First-principles data

Calculations on Li2CdSnS4 (I-42m, tetragonal) with DFT-r2SCAN yield a unit cell volume of 362.9 Å³ and a number of atoms in the cell of 16.
With r2SCAN+rVV10, we obtain for Sr2MgHgSn2 (P3m1, trigonal) a unit cell volume (6 atoms) of 173.8 Å³.
Calculations on Zn7Ga3 (P-1, triclinic) with DFT-r2SCAN yield a unit-cell volume of 155.5 Å³ and a number of formula units Z of 1.
Calculations on HfRu2Ge (Fm-3m, cubic) with DFT-r2SCAN yield a volume of the conventional unit cell of 239.6 Å³ and a number of formula units Z of 4.
Calculations on B1 calcium telluride with DFT-r2SCAN yield a cell volume V of 260.3 Å³ and a number of formula units Z of 4.
With DFT-r2SCAN, we obtain for VWCr2 (Pmma, orthorhombic) a cell volume of 1115 Å³, a number of atoms in the cell of 80 and a volume per atom of 13.94 Å³.
Calculations on hafnium silicate (HfSiO4) (F-43m, cubic) with PET-OMat-S (machine-learned potential) yield a volume of the conventional unit cell (Z = 4) of 560.2 Å³.
Calculations on PbCdSeTe (R3m, rhombohedral) with AM05 yield a unit cell volume (hexagonal axes) of 339.2 Å³ and a number of formula units Z of 3.
Calculations on Ge2SSe (P21/c) with r2SCAN+rVV10 yield a unit cell volume of 360.2 Å³ and a number of atoms in the cell of 16.
With DFT-PBEsol, we obtain for Nb2C (Pnma) a conventional cell volume of 165.4 Å³ and a number of atoms in the cell of 12.
Calculations on Sc3Se2S (Immm) with MACE-MPA-0 (machine-learned potential) yield a unit-cell volume (12 atoms) of 235.4 Å³.
With SevenNet-0 (machine-learned potential), we obtain for YFe5 (P6/mmm, hexagonal) a cell volume (Z = 1) of 86.25 Å³.
With DFT-r2SCAN, we obtain for Sn8CSi (I-4, tetragonal) a unit cell volume (Z = 2) of 577.2 Å³.
With DFT-r2SCAN, we obtain for CeCd (P4/mmm, tetragonal) a unit cell volume of 58.56 Å³ and a number of atoms in the cell of 2.
Calculations on TlAgUSe4 (P-1, triclinic) with r2SCAN+rVV10 yield a volume of the conventional unit cell of 358.8 Å³ and a number of formula units Z of 2.
With DFT-r2SCAN, we obtain for anti-ReO3 copper nitride a cell volume of 54.33 Å³ and a number of formula units Z of 1.
Calculations on PbGeO4 (I4_1md, tetragonal) with r2SCAN+rVV10 yield a cell volume V (Z = 4) of 276.9 Å³.
With DFT-HSE06, we obtain for Ba2AuAgAs2 (Amm2) a unit cell volume of 332.5 Å³, a number of formula units Z of 2 and a volume per atom of 27.71 Å³.
With SevenNet-0 (machine-learned potential), we obtain for CoNi3Si4 (R3) a cell volume V (hexagonal axes) of 271.2 Å³ and a number of formula units Z of 3.
Calculations on TiRuGa (P-62m, hexagonal) with HISS yield a unit cell volume (Z = 3) of 129.2 Å³.
Calculations on Li6S2Se (I4/mmm) with DFT-PBEsol yield a unit cell volume (18 atoms) of 291.3 Å³.
With DFT-HSE06, we obtain for TaVPt2 (P4/mmm, tetragonal) a unit-cell volume (4 atoms) of 59.84 Å³ and a volume per atom of 14.96 Å³.
With MACE-MPA-0 (machine-learned potential), we obtain for HgZn3Se4 (Cm, monoclinic) a volume of the unit cell of 406.6 Å³ and a number of atoms in the cell of 16.
Calculations on CaPbI4 (P2/m, monoclinic) with r2SCAN+rVV10 yield a unit cell volume (Z = 1) of 248.4 Å³ and a volume per atom of 41.41 Å³.